With DFT-r2SCAN, we obtain for BrCdHO [P3̄m1, No. 164] a conventional cell volume (Z = 2) of 137.4 Å³.
With DFT-PBE, we obtain for MnCoNi2 [F-43m] a unit cell volume (16 atoms) of 185.2 Å³.
Calculations on Sr2HfTe4 [Pbam] with DFT-r2SCAN yield a unit-cell volume (Z = 2) of 494.5 Å³ and a volume per atom of 35.32 Å³.
With DFT-PBEsol, we obtain for BaCuSn [C2/m, No. 12] a volume of the conventional unit cell of 340.1 Å³ and a number of formula units Z of 4.